## triclinic Na₃₂Mn₇TiO₃₂ (sodium manganese titanium oxide) [P1, triclinic]
r2SCAN+U results
unit cell volume: 961.9 Å³
number of atoms in the cell: 72

## orthorhombic Sr₂Cu₃S₄O [Imm2, orthorhombic]
LDA results
volume of the unit cell (Z = 2): 348.5 Å³

## Sc5Ti4N6 [P-1]
r2SCAN results
conventional cell volume (30 atoms): 384.3 Å³

## zinc blende TaC
revPBE results
cell volume V (Z = 4): 113.8 Å³
volume per atom: 14.22 Å³

## Y3Zn2Ga [P-3m1]
PBEsol results
unit cell volume (6 atoms): 131.0 Å³

## orthorhombic intermetallic Hf₂Sn [Pnma, orthorhombic]
r2SCAN results
unit cell volume: 258.0 Å³
number of formula units Z: 4

## Pb8SSe6Te [Cmmm]
PET-OMAD-S (machine-learned potential) results
cell volume: 917.9 Å³
number of atoms in the cell: 32
volume per atom: 28.68 Å³

## CdSiO3 [C2/m]
SevenNet-l3i5 (machine-learned potential) results
volume of the conventional unit cell (Z = 4): 220.7 Å³
volume per atom: 11.04 Å³

## Rb2PdHg2Cl8 [C2/m]
PET-MAD-S 1.6 (machine-learned potential) results
unit-cell volume: 734.3 Å³
number of atoms in the cell: 26
volume per atom: 28.24 Å³

## orthorhombic UBC [Cmcm, orthorhombic]
PBEsol results
cell volume V (Z = 4): 138.1 Å³
volume per atom: 11.51 Å³

## hexagonal SnSeTe [P6₃mc, hexagonal]
LDA results
unit-cell volume: 164.5 Å³
number of atoms in the cell: 6

## tetragonal PbTiO3 [P4mm]
PBEsol results
remark: doubtful: it relaxed to a cell whose proportions differ from the given one's by over 8%
unit-cell volume: 63.52 Å³
number of formula units Z: 1

## orthorhombic MgSi₂O₅ [Pbcn, orthorhombic]
r2SCAN results
volume of the conventional unit cell (32 atoms): 380.2 Å³

## orthorhombic HfTiON₂ [Ibca, orthorhombic]
r2SCANh results
unit-cell volume: 920.0 Å³
number of formula units Z: 16

## orthorhombic In₂B₂NAs₃ [Amm2, orthorhombic]
r2SCAN results
unit cell volume (Z = 2): 288.3 Å³
volume per atom: 18.02 Å³

## triclinic CsInSn₂Te₆ (cesium indium tin telluride) [P1, triclinic]
r2SCAN+rVV10 results
conventional cell volume (10 atoms): 392.8 Å³